With optPBE-vdW, we obtain for Hf3Se [Cmcm, No. 63] (at the lattice parameters of Ti3Se) a density of states within about 0.2 eV of the Fermi energy of 0.436 states/eV per atom.